At the GGA-PBEsol level, In4Pb (space group P-3m1) shows a conventional cell volume of 133.3 Å³ and a number of atoms in the cell of 5.
According to r²SCAN+rVV10, Pd7Cu (space group Fm-3m) has a unit cell volume (Z = 4) of 458.9 Å³.